First-principles data

the TmBe$_{13}$ (111) surface (Fm$\bar{3}$c) (a half-occupied layer of Be termination above Be) was studied in r2SCAN, where its work function equals 4.87 eV.
Within r2SCAN, Hf$_3$B$_4$Bi (P$\bar{6}$m2) is found to have a mean surface energy of the equilibrium shape of 0.61 J/m², a share of the equilibrium shape on its main form of face of 77 % and an elongation of the equilibrium shape of 1.